{"formula": "PtAg3", "sg": "I4/mmm", "xc": "EAM (force field)", "bulk modulus [GPa]": 146}
{"formula": "CuAg2Zn6", "sg": "Cmmm", "xc": "r²SCAN", "field gradient Vzz (Cu) [×10²¹ V/m²]": 2.80, "field gradient's asymmetry (Cu)": 0.13, "quadrupole coupling size (Cu) [MHz]": 14.9, "highest NQR line (Cu) [MHz]": 7.46, "field gradient Vzz (Ag) [×10²¹ V/m²]": 1.86, "field gradient's asymmetry (Ag)": 0.57}
{"formula": "Ba2SrPbPt2O6", "sg": "Cm", "case": "+1.6% biaxial strain parallel to (010)", "xc": "vdW-DF-cx", "calculated band gap [eV]": 0.27}
{"formula": "Ba3Sb2O7", "sg": "I4/mmm", "xc": "r²SCAN", "reflectance (450 nm) [%]": 9, "reflectance (550 nm) [%]": 5, "reflectance (633 nm) [%]": 1, "reflectance (650 nm) [%]": 0.0}
{"formula": "Ca3Cu4Sn4", "sg": "Immm", "xc": "r²SCAN", "states at the Fermi level per eV per atom of its element (Ca 3d)": 0.39, "states at the Fermi level per eV per atom of its element (Cu 3d)": 0.15, "states at the Fermi level per eV per atom of its element (Sn 5s)": 0.023, "states at the Fermi level per eV per atom of its element (Sn 5p)": 0.69}
{"formula": "gallium mononitride (GaN)", "case": "As_N–P_N complex", "xc": "HSE", "net spin moment (charge +2) [μB]": 0, "net spin moment (charge +1) [μB]": 1, "net spin moment (charge 0) [μB]": 0}
{"formula": "Ti2Pd2Au", "sg": "Cmcm", "xc": "r²SCAN", "absorption of a small sphere in water (400 to 700 nm) [μm²/μm³]": 12, "absorption of a small sphere in water (700 to 1350 nm) [μm²/μm³]": 5.4}
{"formula": "Ta2W3Mo4", "sg": "P-3m1", "xc": "MACE-MPA-0 (machine-learned potential)", "lowest optical phonon at the zone centre (negative if imaginary) [cm⁻¹]": 115.2}